Computed values

SOGGA11 run on hexagonal ThBi [P63/mmc, No. 194] finished: θ_D^el = 164.5 K
PET-OMat-S (machine-learned potential) run on Fe6CoNi3 [Amm2] finished: θ_D^el = 335.4 K
r²SCAN run on rhombohedral PtZr3S6Se2 [R-3m, No. 166] finished: θ_D^el = 262.7 K
GGA-PBEsol run on tetragonal ordered In0.2Al0.8N [I-4, No. 82] finished: θ_D^el = 720.9 K
MACE-MPA-0 (machine-learned potential) run on orthorhombic Hf2ZnAl [Amm2, No. 38] finished: θ_D^el = 312.9 K
GGA-PBEsol run on PbB2HfO6 [R-3] finished: θ_D^el = 384.1 K